Calculated properties

triclinic Ca3RhSr (P-1) by MACE-MPA-0 (machine-learned potential) => cell volume V 360.7 Å³, number of atoms in the cell 10, volume per atom 36.07 Å³
chernovite-(Y) (AsO4Y) by r²SCAN => cell volume V 314.6 Å³, number of formula units Z 4
1T-HfS2 by rVV10 => cell volume V 68.16 Å³, number of atoms in the cell 3
rhombohedral C5Hf2Ti2W (R3m) by MACE-MPA-0 (machine-learned potential) => cell volume V (hexagonal axes, Z = 3) 335.6 Å³, volume per atom 11.19 Å³
orthorhombic As2B4InP3 (Imm2) by GGA-PBEsol => cell volume V (Z = 2) 291.3 Å³, volume per atom 14.57 Å³
Mg3CdHf4Pt6 (Pm) by PET-MAD-S 1.6 (machine-learned potential) => cell volume V 262.1 Å³, number of formula units Z 1, volume per atom 18.72 Å³
monoclinic AlGa2N4Y (P2/m) by r2SCAN+rVV10 => cell volume V 84.12 Å³, number of formula units Z 1
orthorhombic Br3Cs2I3Pb2 (Pmc21) by GGA-PBEsol => cell volume V (20 atoms) 812.9 Å³
tetragonal O6Pb2TiZr (P4mm) by r²SCAN => cell volume V 136.9 Å³, number of atoms in the cell 10, volume per atom 13.69 Å³
tetragonal Sb4SnTl2Zn (I-42m) by DFT-LDA => cell volume V 525.0 Å³, number of formula units Z 2
tetragonal CHgNiRh2 (P4/mmm) by HSE => cell volume V (5 atoms) 63.95 Å³
Li2CuPa2S6 (C2/m) by r²SCAN => cell volume V 488.2 Å³, number of atoms in the cell 22, volume per atom 22.19 Å³